DFT results

| Compound | Symmetry | Method | Result |
|---|---|---|---|
| C9H12BrN3O4S | #2 | r²SCAN+rVV10 | DOS effective mass m_d* of the conduction band 13 m_0; 300 K effective density of conduction-band states N_C 1.2e+21 cm^-3; spacing of the two lowest CBs 0.10 eV; effective mass of a hole (m*_h) 4.0 m_0; valence-band density-of-states effective mass 5.4 m_0; N_v at 300 K 3.1e+20 cm^-3 |
| K3YbSi2O7 | #193 | DFT-r2SCAN | DOS effective mass m_d* of the conduction band 16 m_0; 300 K effective density of conduction-band states N_C 1.6e+21 cm^-3; energy offset of the next same-spin conduction band 0.00 eV; valence-band density-of-states effective mass 21 m_0; N_v at 300 K 2.3e+21 cm^-3; separation of the two highest valence bands in the VBM spin channel 0.00 eV |
| ZnSb2O6 | P-31m | DFT-r2SCAN | DOS effective mass m_d* of the conduction band 0.26 m_0; 300 K effective density of conduction-band states N_C 3.3e+18 cm^-3; spacing of the two lowest CBs 3.97 eV; effective mass of a hole (m*_h) 3.4 m_0; valence-band density-of-states effective mass 11 m_0; N_v at 300 K 9e+20 cm^-3 |
| Rb4US5 | #79 | r²SCAN+rVV10 | DOS effective mass m_d* of the conduction band 36 m_0; 300 K effective density of conduction-band states N_C 5.3e+21 cm^-3; spacing of the two lowest CBs 0.15 eV; effective mass of a hole (m*_h) 8.8 m_0; valence-band density-of-states effective mass 6.4 m_0; N_v at 300 K 4.1e+20 cm^-3 |